DFT results

- trigonal K2 O3 Te1 in P-3: HSE06 net magnetization 0.00 μB per atom
- tetragonal ordered Ba0.5Sr0.5FeO3 in P4/mmm: r²SCAN+U average QTAIM charge of Ba 1.58 e, average QTAIM charge of Sr 1.64 e, average QTAIM charge of Fe 1.95 e, average QTAIM charge of O -1.19 e
- thortveitite (Sc2Si2O7) in C2/m, aluminum substitutional on silicon: r²SCAN with HSE06 band edges ZPL energy for electron capture by the 0 charge state 5.11 eV, dFC (electron capture, initial charge state 0) 1.06 eV, mean energy of the phonons coupled to electron capture by a center of charge 0 74 meV, lower-bound estimate of the Huang–Rhys parameter S for electron trapping in charge state 0 14.3, classical electron capture barrier for charge state 0 3.90 eV, PL peak position for radiative electron capture by the 0 charge state 4.06 eV
- tetragonal Cd2 La5 Sn1 in I4/mcm, under biaxial strain of -3.6% in the (001) plane: r2SCAN (remark: doubtful) min. La–1NN distance 3.343 Å
- HgCd2ZnS4 in P-42m, temperature: 300: Boltzmann equation in PET-MAD, on a structure that the potential relaxed and DFT didn't off-diagonal fraction κOD/κL at 300 K (phonon Boltzmann transport, MLFF) 6.97 %, proportion of heat-carrying phonon scattering due to 4-phonon interactions at 300 K (Peierls-Boltzmann equation, machine-learning force field) 30.6 %, phonon MFP at 50% of cumulative κL at 300 K from the Boltzmann transport equation with an MLIP 10.1 nm, κ_lat (a axis, 300 K, MLIP-BTE) 1.71 W m⁻¹ K⁻¹, lattice thermal conductivity along the b axis at 300 K from the Boltzmann transport equation with a machine-learning potential 1.71 W m⁻¹ K⁻¹, lattice thermal conductivity along the c axis at 300 K (BTE, MLIP) 1.81 W m⁻¹ K⁻¹
- cubic Co2 Ni1 S4 in Fd-3m: r2SCAN temperature coefficient of resistance (TCR) at 300 K 0.41 % per K, electrical resistivity at 77 K 4.2 micro-ohm cm, 8 nm wire resistivity at 300 K along the best of three axes 60 micro-ohm cm, current-weighted electron mean free path at 300 K 6.0 nm, Drude relaxation time at 300 K 14 fs, electronic contribution to the thermal conductivity at 300 K (Wiedemann–Franz law) 16 W m⁻¹ K⁻¹
- tetragonal Hf4 Ir3 Zn1 in I4/mmm, Mössbauer hyperfine parameters of 193Ir: r2SCAN average isomer shift relative to Ir metal 1.83 mm/s
- tetragonal Sc1 Zn3 Zr2 in P4/mmm: vdW-DF (remark: doubtful: it includes the strain energy of another functional's geometry) heat of formation -0.29 eV per atom
- B2 MgO: AFQMC incompressibility 166 GPa [measured: MgO (rock-salt, Fm-3m): bulk modulus 167 GPa (extrapolated to the athermal limit)]
- tetragonal Cs1 Pb1 Rb1 Si1 in I4_1/a: r2SCAN density 4.58 g/cc, energy above the convex hull of competing phases 13 meV per atom, E_coh 2.48 eV per atom
- orthorhombic Ag1 Fe1 O6 Se2 in Pna2_1: r²SCAN+U Vzz at the Ag nucleus -6.49 ×10²¹ V/m², EFG asymmetry parameter η at the Ag site 0.99, Vzz at the Fe nucleus -1.56 ×10²¹ V/m², EFG asymmetry parameter η at the Fe site 0.35
- hexagonal As1 Cu3 in P6_3/mmc, (0001) facet: r2SCAN work function Φ 4.62 eV
- SrCaS2 in P4/nmm: r²SCAN+rVV10 VB1–VB2 splitting 0.00 eV
- trigonal Mo4 Nb3 Ti2 in P-3m1: r2SCAN density 8.507 g/cc, nearest-neighbor distance averaged over all atoms 2.671 Å, a-axis lattice constant 4.560 Å, cell parameter along the c axis 8.218 Å, mean Ti-site bond distance (CN = 14) 2.955 Å
- MgFeGaO4 in Imma: r²SCAN+U conduction-band density-of-states effective mass 5.6 mₑ, NC (300 K) 3.4e+20 per cm³, splitting between the lowest CB and the next like-spin CB 0.29 eV, hole eff. mass 2.0 mₑ, hole DOS mass mdh 6.3 mₑ, NV (300 K) 4e+20 per cm³
- hexagonal ordered TiSb0.5P0.5 in P6_3/mmc: r2SCAN 400–700 nm absorption cross section per volume of a sphere in water in the small-particle limit 12 μm²/μm³, 700–1350 nm absorption cross section per volume of a sphere in water in the small-particle limit 5.6 μm²/μm³